compound & space group & method & Bader partial charge averaged over Rb sites [e] & Bader partial charge averaged over Ca sites [e] & Bader partial charge averaged over Ru sites [e] & Bader partial charge averaged over O sites [e] \\
\hline
RbCaRu2O8 & P-3m1 & r2SCAN meta-GGA & 0.90 & 1.66 & 2.22 & -0.88 \\